Calculated properties

AlKTe2 (C2/c) / HSE / compression modulus 12 GPa
MoRb4S4 (P-43m) / GGA-PBEsol / total magnetic moment per atom 0.2 μB/atom
InZr5S8 (Cm) / r²SCAN / ρ × λ (worst axis) 104 ×10⁻¹⁶ Ω m²
LaPdCuAl5 (Imm2) / r²SCAN / C44 46.8 GPa / C55 61.5 GPa / C66 74.0 GPa
Cu2F8LaNa (I422) / r²SCAN+U / F 2p PDOS per atom integrated over occupied states 5.6 / fluorine 2p band centre (filled states only, valence band top at zero) -2.16 eV
AsInNi5 (P4/mmm) / HSE / calculated band gap with SOC 0.00 eV
Sc2LaSi6 (P6/mmm) / AM05+SOC (remark: doubtful) / density of states within about 0.2 eV of the Fermi energy 0.505 states/eV per atom
Ba3Cu2Ho2O10Pt (C2/m), at 300 K / r²SCAN / 50% quantile of the κ_L-weighted phonon frequency distribution for a 100 nm grain size 62 cm^-1 / 90% quantile of the κ_L-weighted phonon frequency distribution for a 100 nm grain size 253 cm^-1
Co6RhIr (P-6m2) / r²SCAN / logarithmic volume derivative of the magnetic moment 0.58 / B 238 GPa
Ga4La3Mg4 (Immm) / r²SCAN / La 5d PDOS per atom integrated over occupied states 2.3 / E_F-referenced center of mass of the occupied La 5d partial DOS -1.57 eV / La 4f PDOS per atom integrated over occupied states 0.1 / E_F-referenced center of mass of the occupied La 4f partial DOS -0.99 eV / Ga 4s PDOS per atom integrated over occupied states 1.3 / E_F-referenced center of mass of the occupied Ga 4s partial DOS -5.98 eV
Na2O6PbU (R3) / r²SCAN / electric field gradient V_zz at Pb 1.63 ×10²¹ V/m² / asymmetry parameter of the electric field gradient at Pb 0.00 / electric field gradient V_zz at U -3.15 ×10²¹ V/m² / asymmetry parameter of the electric field gradient at U 0.00
Tc3Co4Ge (I4/mmm), (101) surface / r²SCAN / electron work function 4.5 eV
L12 GeNi3, (1 1 1)-oriented surface, GeNi3-terminated, with GeNi3 beneath / r²SCAN / perpendicular relaxation of the outermost nickel atoms away from the slab's central plane -0.05 Å / perpendicular relaxation of the outermost germanium atoms away from the slab's central plane 0.10 Å
AlLa (Cmcm), Cd incorporated on the Al sublattice (4-fold site), 6.25% Cd / r²SCAN-L / density of states within about 0.4 eV of the Fermi energy 0.692 states/eV per atom
LaMg2Ni (Cmcm) / r²SCAN / √⟨u_a²⟩ of Ni at 298 K 0.124 Å / u_rms(Ni) along b at 298 K 0.136 Å / Ni c-axis RMS displacement at 298 K 0.109 Å
perovskite GaO3Y (Pnma), Ga antisite on the Y site, in the growth that favours it most / r²SCAN with HSE06 band edges (remark: further charges may be stable) / E_form (E_F at midgap) 1.56 eV
C12H16O2 (P2_1/c) / r²SCAN+rVV10 / electron effective mass for density of states calculations 7.7 m_0 / effective density of states at the conduction band edge at room temperature 5.3e+20 cm⁻³ / energy separation to the next conduction band 0.00 eV / effective mass of a hole (m*_h) 6.9 m_0 / density of states effective mass of holes 9.9 m_0 / hole effective density of states (Nv) at room temperature 7.8e+20 cm⁻³
GeNaO5Sb (C2/c) / r²SCAN / frequency ω of the strongest infrared-active mode 765 cm^-1 / integrated molar absorption coefficient of the strongest IR band 888 km/mol / combined IR intensity of all vibrational modes 5046 km/mol / largest ω_LO among the polar modes 890 cm^-1
Cs2UO2Cl4 (C2/m), +1.5% biaxial strain in the (010) plane / HSE / calculated minimum vertical band gap 4.228 eV
Hg4Pb4S7Se (P3m1) / r²SCANh / calculated minimum vertical band gap 0.671 eV
In9KNi2 (P6/mmm) / r²SCAN / interband part of Im ε(ω) at a photon energy of 3 eV 13 / interband part of Im ε(ω) at a photon energy of 5 eV 4.4
Ga4Mn2Zr (I4/mmm) / r²SCAN / d_NN(Ga–Ga) 2.52 Å / d_NN(Mn–Mn) 2.60 Å / nearest-neighbour bond length d(Zr–Ga) 2.78 Å
CdCr4Se8 (F-43m) / HSE / calculated band gap 0.0 eV
NaAlMo2O8 (C2/c) / r²SCAN / calculated minimum direct band gap 4.34 eV; vs measured: optical gap = 4.5 eV (monoclinic, ceramic, diffuse reflectance)
Ga2O3-GeO2-WO3-In2O3 glass (molar ratio 28:40:26.7:5.3) / r²SCAN+rVV10 (remark: a learned potential made the glass; this method failed its lab check; its conductivities tend to be low) / κ_AF at 100 K 0.329 W m⁻¹ K⁻¹ / κ_AF at 150 K 0.418 W m⁻¹ K⁻¹ / κ_AF at 200 K 0.475 W m⁻¹ K⁻¹ / κ_AF at 250 K 0.514 W m⁻¹ K⁻¹ / κ_AF at 400 K 0.582 W m⁻¹ K⁻¹ / κ_AF at 500 K 0.605 W m⁻¹ K⁻¹
CuOSY (P2_1) / r²SCAN shifted to the HSE06 gap / RI (long-wavelength limit) 2.12 / high-frequency relative permittivity 4.50 / 589 nm refractive index 2.22 / birefringence Δn at long wavelengths 0.069 / birefringence at 589 nm 0.068 / Abbe number V_d 15
C14H14CoN2O4 (P-1) / r²SCAN+rVV10 / compression modulus 20 GPa
AlCu2GaSe4 (I-42m), Si incorporated on the Al sublattice / HSE / transition level ε(+/0) measured from the VBM 1.35 eV / transition level ε(+/0) measured down from the CBM 0.02 eV
AlScSe5Zr (C2/m) / r²SCAN+rVV10 / crystallographic density D_x 4.54 g/cm3 / energy above the convex hull of competing phases 31 meV/atom / cohesive energy per atom 4.92 eV/atom
F2OSi (Pnna) / r²SCAN+rVV10 / energy above the ground-state hull 63 meV/atom / cohesive energy per atom 5.59 eV/atom / crystallographic density D_x 2.12 g/cm3
BiO4Y (P2/c), at 600 K / r²SCAN / phonon thermal conductivity along the a axis 2.3 W m⁻¹ K⁻¹ / phonon thermal conductivity along b 1.6 W m⁻¹ K⁻¹ / LTC along the c-axis 2.1 W m⁻¹ K⁻¹
HfZrO4 (Pc), Al on Zr's site next to Mg on Hf's site, an ordered alloy / PBE0 (remark: the host may rearrange around Al_Zr–Mg_Hf(-1); Al_Zr–Mg_Hf can rearrange into a lower defect) / pair binding energy (Al_Zr^{0} + Mg_Hf^{-} ⇌ (Al_Zr–Mg_Hf)^{-}, positive = bound) 0.90 eV